PET-OMat-S (machine-learned potential) run on ordered Zn₀.₈Cd₀.₂S₀.₂Se₀.₄Te₀.₄ in Cm, #8 finished: volume of the unit cell (20 atoms) = 527.3 Å³